Computed values

compound; symmetry; system; functional; remark; result
Sc2MgSiC; P4/mmm, no. 123; -; DFT-r2SCAN; -; "wavelength of the reflectance dip 700 nm; reflectivity at the dip wavelength 44 %"
K2SbBr5; C2, no. 5; (001) facet, 15.7 Å thick layer; DFT-HSE06; -; calculated band gap Eg 2.21 eV
magnesium mercury telluride (Mg3HgTe4); P-43m, no. 215; +3% uniaxial deformation along [001]; WC; without LO-TO splitting; highest-frequency Γ mode without LO–TO splitting 268 cm^-1
Sc4As3S; Cmmm, no. 65; -; DFT-r2SCAN; -; "average vibrational frequency of the scandium atoms 200 cm^-1; average vibrational frequency of the arsenic atoms 178 cm^-1; average vibrational frequency of the sulfur atoms 234 cm^-1"
tetragonal ZrO2(101)/Y3TaO7(110); -; -; r2SCAN+rVV10; -; "work of separation W_sep 3.14 J/m2; minimum atom–atom distance between film and substrate 2.01 Å; interface dipole 0.411 eV"
yttrium lutetium boride (Y3LuB4); Cm, no. 8; -0.8% isotropic strain within the (001) plane; MACE-MPA-0 (machine-learned potential); -; "strain energy 1.532 meV atom⁻¹; direction-averaged in-plane stress σip (positive for tension) -1.677 GPa"
intermetallic La2Rh3Sn5; Ibam, no. 72; -; DFT-r2SCAN; -; "principal EFG component Vzz at the La site 2.13 ×10²¹ V/m²; asymmetry parameter of the electric field gradient at La 0.71; absolute value of eQV_zz/h at the lanthanum nucleus 10.6 MHz; highest-frequency La NQR line 2.16 MHz"
LaHf2F11; Ibam; -; DFT-HSE06; -; calculated band gap Eg 9.01 eV
zinc indium gallium oxide (Zn4InGaO7); P6_3/mmc, no. 194; -; DFT-r2SCAN; -; "hull distance 13 meV atom⁻¹; cohesive energy Ec 4.15 eV atom⁻¹; density ρ 6.06 g cm⁻³"
C11H10N2O2S2; P-1; -; DFT-HSE06; -; calculated band gap Eg 3.26 eV
amorphous In0.57Ga0.33Sn0.1O1.55; -; -; r2SCAN+rVV10; a learned potential made the glass; "phonon heat capacity Cv(100 K) in the harmonic approximation 0.173 J/(g K); phonon heat capacity Cv(150 K) in the harmonic approximation 0.253 J/(g K); phonon heat capacity Cv(200 K) in the harmonic approximation 0.314 J/(g K); phonon heat capacity Cv(250 K) in the harmonic approximation 0.360 J/(g K); phonon heat capacity Cv(300 K) in the harmonic approximation 0.393 J/(g K); phonon heat capacity Cv(400 K) in the harmonic approximation 0.434 J/(g K)"
intermetallic ThNiAl; P-62m, no. 189; -; DFT-r2SCAN; -; heat of formation -0.60 eV atom⁻¹
silver aluminum oxide (AgAlO2); Pna2_1, no. 33; -; DFT-PBEsol; -; lowest optical phonon frequency at Γ (imaginary shown as negative) 46.20 cm^-1
C10H16Cl3N5Os; C2/c, no. 15; -; r2SCAN+rVV10; -; "hull distance 255 meV atom⁻¹; cohesive energy Ec 4.48 eV atom⁻¹; density ρ 2.27 g cm⁻³; formation enthalpy with spin-orbit coupling -0.166 eV atom⁻¹"
chalcopyrite CdGeAs2; -; -; r2SCAN+rVV10; -; cohesive energy E_coh 3.01 eV atom⁻¹
HgZn3S2Se2; P3m1, no. 156; -; PET-OMAD-S (machine-learned potential); -; "C44 21.26 GPa; ν (Hill average) 0.329; polycrystalline P-wave velocity 4.090 km/s; polycrystalline transverse sound velocity 2.064 km/s; Debye temperature (elastic) 245.0 K"